Computed values

Q: What does r²SCAN + SOC give for free holes in Ba2TeSe2 [#139]?
A: The thermoelectric power (TEP) at 600 K with doping of 1e+18 per cubic centimetre is 688 uV/K, the thermoelectric power (TEP) at 600 K with doping of 1e+19 per cubic centimetre is 491 uV/K, the thermoelectric power (TEP) at 600 K with doping of 1e+20 per cubic centimetre is 299 uV/K and the thermoelectric power (TEP) at 600 K with doping of 1e+21 per cubic centimetre is 116 uV/K.

Task: estimate the HSE06 result for free holes in TbAuGe [#186].
Answer: thermoelectric power (TEP) at 600 K with doping of 1e+18 per cubic centimetre -26 uV/K, thermoelectric power (TEP) at 600 K with doping of 1e+19 per cubic centimetre -25 uV/K and thermoelectric power (TEP) at 600 K with doping of 1e+20 per cubic centimetre -9 uV/K

Task: estimate the HSE06 + SOC result for free holes in Na3Al(HPO4)(PO4)(OH) [#12] (remark: The holes are so heavy that they may hop rather than move in bands, which the calculation assumes).
Answer: thermoelectric power (TEP) at 600 K with doping of 1e+18 per cubic centimetre 765 uV/K, thermoelectric power (TEP) at 600 K with doping of 1e+19 per cubic centimetre 567 uV/K, thermoelectric power (TEP) at 600 K with doping of 1e+20 per cubic centimetre 367 uV/K and thermoelectric power (TEP) at 600 K with doping of 1e+21 per cubic centimetre 162 uV/K

Task: estimate the HSE06 + SOC result for holes in SrNb2O6 [Pbam].
Answer: thermoelectric power (TEP) at 600 K with doping of 1e+18 per cubic centimetre 766 uV/K, thermoelectric power (TEP) at 600 K with doping of 1e+19 per cubic centimetre 567 uV/K, thermoelectric power (TEP) at 600 K with doping of 1e+20 per cubic centimetre 370 uV/K and thermoelectric power (TEP) at 600 K with doping of 1e+21 per cubic centimetre 181 uV/K

Task: estimate the HSE06 + SOC result for free holes in Ag2BiO3 [#34].
Answer: thermoelectric power (TEP) at 600 K with doping of 1e+18 per cubic centimetre 604 uV/K, thermoelectric power (TEP) at 600 K with doping of 1e+19 per cubic centimetre 407 uV/K, thermoelectric power (TEP) at 600 K with doping of 1e+20 per cubic centimetre 218 uV/K and thermoelectric power (TEP) at 600 K with doping of 1e+21 per cubic centimetre 84 uV/K

Task: estimate the HSE06 + SOC result for conduction electrons in PbS [#62].
Answer: thermoelectric power (TEP) at 600 K with doping of 1e+18 per cubic centimetre -560 uV/K, thermoelectric power (TEP) at 600 K with doping of 1e+19 per cubic centimetre -365 uV/K, thermoelectric power (TEP) at 600 K with doping of 1e+20 per cubic centimetre -190 uV/K and thermoelectric power (TEP) at 600 K with doping of 1e+21 per cubic centimetre -95 uV/K

Q: What does r²SCAN + SOC give for conduction electrons in trirutile-type Li2TiF6 (remark: The electrons are so heavy that they may hop rather than move in bands, which the calculation assumes)?
A: The thermoelectric power (TEP) at 600 K with doping of 1e+18 per cubic centimetre is -927 uV/K, the thermoelectric power (TEP) at 600 K with doping of 1e+19 per cubic centimetre is -729 uV/K, the thermoelectric power (TEP) at 600 K with doping of 1e+20 per cubic centimetre is -530 uV/K and the thermoelectric power (TEP) at 600 K with doping of 1e+21 per cubic centimetre is -332 uV/K.

Task: estimate the r²SCAN + SOC result for free holes in InSnTe [#166] (remark: The undoped crystal's own electrons and holes change the coefficient by 10 μV/K or more up to 10¹⁸ per cm³ at 300 K, up to 10¹⁹ at 600 K and up to 10¹⁹ at 900 K, and the second set's often at heavier doping and lower temperature too. Those values, of which some even have their sign reversed, hang on the gap, and on giving electrons and holes the same relaxation time. r2SCAN usually makes a gap too narrow. HSE06 gives these bands a gap of 0.20 eV).
Answer: thermoelectric power (TEP) at 600 K with doping of 1e+18 per cubic centimetre -11 uV/K, thermoelectric power (TEP) at 600 K with doping of 1e+19 per cubic centimetre 178 uV/K and thermoelectric power (TEP) at 600 K with doping of 1e+20 per cubic centimetre 108 uV/K

Q: What does HSE06 + SOC give for free holes in Ba4HfO6 [#167]?
A: The thermoelectric power (TEP) at 600 K with doping of 1e+18 per cubic centimetre is 676 uV/K, the thermoelectric power (TEP) at 600 K with doping of 1e+19 per cubic centimetre is 478 uV/K, the thermoelectric power (TEP) at 600 K with doping of 1e+20 per cubic centimetre is 287 uV/K and the thermoelectric power (TEP) at 600 K with doping of 1e+21 per cubic centimetre is 129 uV/K.

Q: What does r²SCAN + SOC give for electrons in CuPtPS2 [Cmc21] (remark: The undoped crystal's own electrons and holes change the coefficient by 10 μV/K or more up to 10¹⁹ per cm³ at 300 K, up to 10²⁰ at 600 K and up to 10²⁰ at 900 K, and the second set's often at heavier doping and lower temperature too. Those values hang on the gap, and on giving electrons and holes the same relaxation time. r2SCAN usually makes a gap too narrow. HSE06 gives these bands a gap of 0.71 eV)?
A: The thermoelectric power (TEP) at 600 K with doping of 1e+18 per cubic centimetre is -33 uV/K, the thermoelectric power (TEP) at 600 K with doping of 1e+19 per cubic centimetre is -106 uV/K, the thermoelectric power (TEP) at 600 K with doping of 1e+20 per cubic centimetre is -256 uV/K and the thermoelectric power (TEP) at 600 K with doping of 1e+21 per cubic centimetre is -133 uV/K.

Task: estimate the r²SCAN + SOC result for conduction electrons in C6H4CuN5 [#2] (remark: The electrons are so heavy that they may hop rather than move in bands, which the calculation assumes).
Answer: thermoelectric power (TEP) at 600 K with doping of 1e+18 per cubic centimetre -769 uV/K, thermoelectric power (TEP) at 600 K with doping of 1e+19 per cubic centimetre -571 uV/K, thermoelectric power (TEP) at 600 K with doping of 1e+20 per cubic centimetre -372 uV/K and thermoelectric power (TEP) at 600 K with doping of 1e+21 per cubic centimetre -173 uV/K

Q: What does r²SCAN + SOC give for conduction electrons in low-BaSi2O5?
A: The thermoelectric power (TEP) at 600 K with doping of 1e+18 per cubic centimetre is -494 uV/K, the thermoelectric power (TEP) at 600 K with doping of 1e+19 per cubic centimetre is -298 uV/K and the thermoelectric power (TEP) at 600 K with doping of 1e+20 per cubic centimetre is -125 uV/K.

Task: estimate the r²SCAN + SOC result for conduction electrons in ZnPdPt2O6 [#65] (remark: The undoped crystal's own electrons and holes change the coefficient by 10 μV/K or more up to 10¹⁹ per cm³ at 900 K, and the second set's often at heavier doping and lower temperature too. Those values, of which some even have their sign reversed, hang on the gap, and on giving electrons and holes the same relaxation time. r2SCAN usually makes a gap too narrow. HSE06 gives these bands a gap of 2.18 eV).
Answer: thermoelectric power (TEP) at 600 K with doping of 1e+18 per cubic centimetre -772 uV/K, thermoelectric power (TEP) at 600 K with doping of 1e+19 per cubic centimetre -580 uV/K, thermoelectric power (TEP) at 600 K with doping of 1e+20 per cubic centimetre -382 uV/K and thermoelectric power (TEP) at 600 K with doping of 1e+21 per cubic centimetre -192 uV/K

Task: estimate the r²SCAN + SOC result for conduction electrons in Ca4Al6O13 [#217].
Answer: thermoelectric power (TEP) at 600 K with doping of 1e+18 per cubic centimetre -489 uV/K, thermoelectric power (TEP) at 600 K with doping of 1e+19 per cubic centimetre -293 uV/K and thermoelectric power (TEP) at 600 K with doping of 1e+20 per cubic centimetre -120 uV/K

Task: estimate the r²SCAN + SOC result for conduction electrons in Sr2BiAlS5 [#36].
Answer: thermoelectric power (TEP) at 600 K with doping of 1e+18 per cubic centimetre -638 uV/K, thermoelectric power (TEP) at 600 K with doping of 1e+19 per cubic centimetre -440 uV/K, thermoelectric power (TEP) at 600 K with doping of 1e+20 per cubic centimetre -244 uV/K and thermoelectric power (TEP) at 600 K with doping of 1e+21 per cubic centimetre -64 uV/K

Task: estimate the r²SCAN + SOC result for conduction electrons in Na5MoO4N [#63].
Answer: thermoelectric power (TEP) at 600 K with doping of 1e+18 per cubic centimetre -737 uV/K, thermoelectric power (TEP) at 600 K with doping of 1e+19 per cubic centimetre -538 uV/K, thermoelectric power (TEP) at 600 K with doping of 1e+20 per cubic centimetre -340 uV/K and thermoelectric power (TEP) at 600 K with doping of 1e+21 per cubic centimetre -146 uV/K

Q: What does HSE06 + SOC give for electrons in NaCdSb [Pnma]?
A: The thermoelectric power (TEP) at 600 K with doping of 1e+18 per cubic centimetre is -430 uV/K, the thermoelectric power (TEP) at 600 K with doping of 1e+19 per cubic centimetre is -272 uV/K, the thermoelectric power (TEP) at 600 K with doping of 1e+20 per cubic centimetre is -126 uV/K and the thermoelectric power (TEP) at 600 K with doping of 1e+21 per cubic centimetre is -62 uV/K.

Task: estimate the HSE06 + SOC result for free holes in MgB2C2 [#58].
Answer: thermoelectric power (TEP) at 600 K with doping of 1e+18 per cubic centimetre 599 uV/K, thermoelectric power (TEP) at 600 K with doping of 1e+19 per cubic centimetre 402 uV/K, thermoelectric power (TEP) at 600 K with doping of 1e+20 per cubic centimetre 217 uV/K and thermoelectric power (TEP) at 600 K with doping of 1e+21 per cubic centimetre 98 uV/K

Q: What does r²SCAN + SOC give for conduction electrons in double perovskite Sr2AlTaO6?
A: The thermoelectric power (TEP) at 600 K with doping of 1e+18 per cubic centimetre is -666 uV/K, the thermoelectric power (TEP) at 600 K with doping of 1e+19 per cubic centimetre is -469 uV/K, the thermoelectric power (TEP) at 600 K with doping of 1e+20 per cubic centimetre is -276 uV/K and the thermoelectric power (TEP) at 600 K with doping of 1e+21 per cubic centimetre is -122 uV/K.

Task: estimate the HSE06 + SOC result for conduction electrons in BaAl2Si2 [#62].
Answer: thermoelectric power (TEP) at 600 K with doping of 1e+18 per cubic centimetre -5 uV/K, thermoelectric power (TEP) at 600 K with doping of 1e+19 per cubic centimetre -8 uV/K, thermoelectric power (TEP) at 600 K with doping of 1e+20 per cubic centimetre -40 uV/K and thermoelectric power (TEP) at 600 K with doping of 1e+21 per cubic centimetre -30 uV/K

Q: What does r²SCAN + SOC give for conduction electrons in Bi3NbO7 [#2]?
A: The thermoelectric power (TEP) at 600 K with doping of 1e+18 per cubic centimetre is -729 uV/K, the thermoelectric power (TEP) at 600 K with doping of 1e+19 per cubic centimetre is -531 uV/K, the thermoelectric power (TEP) at 600 K with doping of 1e+20 per cubic centimetre is -332 uV/K and the thermoelectric power (TEP) at 600 K with doping of 1e+21 per cubic centimetre is -132 uV/K.

Q: What does r²SCAN + SOC give for conduction electrons in RbV3O8 [#11]?
A: The thermoelectric power (TEP) at 600 K with doping of 1e+18 per cubic centimetre is -709 uV/K, the thermoelectric power (TEP) at 600 K with doping of 1e+19 per cubic centimetre is -510 uV/K, the thermoelectric power (TEP) at 600 K with doping of 1e+20 per cubic centimetre is -312 uV/K and the thermoelectric power (TEP) at 600 K with doping of 1e+21 per cubic centimetre is -115 uV/K.

Task: estimate the HSE06 + SOC result for conduction electrons in RbBe2(BO3)F2 [#167].
Answer: thermoelectric power (TEP) at 600 K with doping of 1e+18 per cubic centimetre -507 uV/K, thermoelectric power (TEP) at 600 K with doping of 1e+19 per cubic centimetre -312 uV/K and thermoelectric power (TEP) at 600 K with doping of 1e+20 per cubic centimetre -137 uV/K

Q: What does HSE06 + SOC give for free holes in Bi4GeTe7 [#164]?
A: The thermoelectric power (TEP) at 600 K with doping of 1e+19 per cubic centimetre is 112 uV/K and the thermoelectric power (TEP) at 600 K with doping of 1e+20 per cubic centimetre is 165 uV/K.